Simulation summary

Q: What does PBEsol give for tetragonal PtNi3 (space group I4/mmm, #139)?
A: The current weighted mean free path at 300 K is 35 nm and the currents spin polarisation towards the majority is 66 %.